Simulation summary

cubic Mg₆GeO₈ (Fm3̄m)
functional: HSE06
unit cell volume (Z = 4): 589.2 Å³